[r²SCAN] cubic lanthanum gallium garnet [Ia-3d] (remark: without LO-TO splitting): highest-frequency Γ mode without LO–TO splitting = 698 cm-1